DFT results

We ran r2SCAN+rVV10 on NpBr2Cl3 (Imm2, no. 44) and found that its calculated Eg (direct) is 1.17 eV and its calculated band gap with SOC is 1.08 eV.
We ran HSE on NaAgPbBr4 (Imma, no. 74) and found that its calculated Eg (direct) is 3.84 eV, its calculated band gap with SOC is 3.22 eV and its calculated lowest direct energy gap with spin–orbit effects is 3.39 eV.
We ran r2SCANh on ZnTeO4 (P2/c, no. 13) and found that its calculated Eg (direct) is 2.94 eV, its calculated band gap with SOC is 2.58 eV, its ρ is 6.44 g/cm³ and its E_hull (compound itself excluded from the hull) is -18 meV/atom.
We ran HSE on ZnIn2CrO6 (P1, no. 1) and found that its calculated Eg (direct) is 2.50 eV.
When SrCaPb2Cl8 (P2/m, no. 10) is calculated with r2SCAN+rVV10, the calculated Eg (direct) is 3.91 eV and the calculated band gap with SOC is 3.31 eV.
We ran HSE06+D3 on Ca2Bi2Se5 (P-3m1, no. 164) and found that its calculated Eg (direct) is 1.28 eV, its calculated band gap with SOC is 0.49 eV, its ρ is 6.25 g/cm³ and its E_hull (compound itself excluded from the hull) is 17 meV/atom.
When C16H12BrClO2S (P-1, no. 2) is calculated with HSE, the calculated Eg (direct) is 4.27 eV and the calculated band gap with SOC is 4.14 eV.
We ran HSE on Rb3YSc2Te6 (C2/m, no. 12) and found that its calculated Eg (direct) is 2.44 eV, its calculated band gap with SOC is 1.41 eV and its calculated lowest direct energy gap with spin–orbit effects is 2.11 eV.
We ran HSE on Mo2SiO5 (I4_1/amd, no. 141) and found that its calculated Eg (direct) is 2.37 eV and its ρ is 5.07 g/cm³.
We ran HSE on C14H16Cl2N2O6 (P-1, no. 2) and found that its calculated Eg (direct) is 2.49 eV and its calculated band gap with SOC is 2.48 eV.
We ran HSE on ThAsH (P-6m2, no. 187) and found that its calculated Eg (direct) is 0.85 eV.
We ran r²SCAN on Sc4C3 (I-43d, no. 220) and found that its calculated Eg (direct) is 0.58 eV.
We ran HSE on YSc3(BO3)4 (R32) and found that its calculated Eg (direct) is 6.77 eV and its calculated band gap with SOC is 6.57 eV.
We ran HSE on CsCaUBr6 (P-31c) and found that its calculated Eg (direct) is 3.33 eV.
When (NH4)2Zn(H2P2O7)2·2H2O (P-1) is calculated with r2SCAN+rVV10, the calculated Eg (direct) is 5.73 eV.
When HgBeS2 (I-42d, no. 122) is calculated with HSE, the calculated Eg (direct) is 2.49 eV and the calculated band gap with SOC is 2.49 eV.
We ran HSE on Cu2GaBO4 (I-4, no. 82) and found that its calculated Eg (direct) is 1.74 eV and its calculated band gap with SOC is 1.54 eV.
When RbNaPbO3 (C2/c, no. 15) is calculated with HSEsol, the calculated Eg (direct) is 2.78 eV, the ρ is 6.00 g/cm³ and the E_hull (compound itself excluded from the hull) is 30 meV/atom.
When FrSc(SeO4)2 (P-3) is calculated with HSE, the calculated Eg (direct) is 6.32 eV, the calculated band gap with SOC is 6.15 eV and the calculated lowest direct energy gap with spin–orbit effects is 6.24 eV.
We ran HSE on KCuF5 (Immm, no. 71) and found that its calculated Eg (direct) is 2.66 eV.
We ran HSE on Ba2CuMoO6 (C2/m, no. 12) and found that its calculated Eg (direct) is 3.34 eV.
We ran HSE on Na3VSiO4(BO3) (P2_1/m, no. 11) and found that its calculated Eg (direct) is 3.20 eV.
When C10H12O3 (P-1) is calculated with HSE, the calculated Eg (direct) is 4.73 eV and the calculated band gap with SOC is 4.61 eV.
We ran r2SCAN+U+rVV10 on KCuHgCl5 (C2/c, no. 15) and found that its calculated Eg (direct) is 0.97 eV and its calculated band gap with SOC is 0.86 eV.